DFT results

Calculations on tetragonal Au<sub>3</sub>Ba<sub>2</sub>InSb<sub>4</sub> (P-4m2) with r²SCAN+rVV10 yield an imaginary dielectric function ε<sub>2</sub> (interband only) at 3 eV of 15 and an imaginary dielectric function ε<sub>2</sub> (interband only) at 5 eV of 6.5.

With r²SCAN, we obtain for orthorhombic BaPRh (Cmce) an imaginary dielectric function ε<sub>2</sub> (interband only) at 0.5 eV of 33, an imaginary dielectric function ε<sub>2</sub> (interband only) at 0.75 eV of 14, an imaginary dielectric function ε<sub>2</sub> (interband only) at 1 eV of 9.6, an imaginary dielectric function ε<sub>2</sub> (interband only) at 1.25 eV of 13, an imaginary dielectric function ε<sub>2</sub> (interband only) at 1.5 eV of 22 and an imaginary dielectric function ε<sub>2</sub> (interband only) at 2 eV of 7.6.

Calculations on orthorhombic InSe<sub>3</sub>Y<sub>4</sub> (Cmmm) with r²SCAN+rVV10 yield an imaginary dielectric function ε<sub>2</sub> (interband only) at 3 eV of 6.2 and an imaginary dielectric function ε<sub>2</sub> (interband only) at 5 eV of 6.3.

With r²SCAN, we obtain for cubic Co<sub>2</sub>NbZn (Fm-3m) an imaginary dielectric function ε<sub>2</sub> (interband only) at 0.5 eV of 16, an imaginary dielectric function ε<sub>2</sub> (interband only) at 0.75 eV of 15, an imaginary dielectric function ε<sub>2</sub> (interband only) at 1 eV of 19, an imaginary dielectric function ε<sub>2</sub> (interband only) at 1.25 eV of 22, an imaginary dielectric function ε<sub>2</sub> (interband only) at 1.5 eV of 24 and an imaginary dielectric function ε<sub>2</sub> (interband only) at 2 eV of 30.

With r²SCAN, we obtain for orthorhombic As<sub>2</sub>BaRh<sub>5</sub> (Immm) an imaginary dielectric function ε<sub>2</sub> (interband only) at 0.5 eV of 38, an imaginary dielectric function ε<sub>2</sub> (interband only) at 0.75 eV of 47, an imaginary dielectric function ε<sub>2</sub> (interband only) at 1 eV of 49, an imaginary dielectric function ε<sub>2</sub> (interband only) at 1.25 eV of 35, an imaginary dielectric function ε<sub>2</sub> (interband only) at 1.5 eV of 31 and an imaginary dielectric function ε<sub>2</sub> (interband only) at 2 eV of 22.

With r²SCAN, we obtain for Ca2Ir2In (C2/c) an imaginary dielectric function ε<sub>2</sub> (interband only) at 3 eV of 14 and an imaginary dielectric function ε<sub>2</sub> (interband only) at 5 eV of 4.9.

With r²SCAN, we obtain for ScRuH (Pmma) an imaginary dielectric function ε<sub>2</sub> (interband only) at 0.5 eV of 7.7, an imaginary dielectric function ε<sub>2</sub> (interband only) at 0.75 eV of 12, an imaginary dielectric function ε<sub>2</sub> (interband only) at 1 eV of 28, an imaginary dielectric function ε<sub>2</sub> (interband only) at 1.25 eV of 18, an imaginary dielectric function ε<sub>2</sub> (interband only) at 1.5 eV of 25 and an imaginary dielectric function ε<sub>2</sub> (interband only) at 2 eV of 20.

Calculations on hexagonal Cu<sub>9</sub>Mn<sub>3</sub>Nd<sub>2</sub>P<sub>7</sub> (P-6) with r²SCAN yield an imaginary dielectric function ε<sub>2</sub> (interband only) at 0.5 eV of 16, an imaginary dielectric function ε<sub>2</sub> (interband only) at 0.75 eV of 13, an imaginary dielectric function ε<sub>2</sub> (interband only) at 1 eV of 17, an imaginary dielectric function ε<sub>2</sub> (interband only) at 1.25 eV of 21, an imaginary dielectric function ε<sub>2</sub> (interband only) at 1.5 eV of 24 and an imaginary dielectric function ε<sub>2</sub> (interband only) at 2 eV of 21.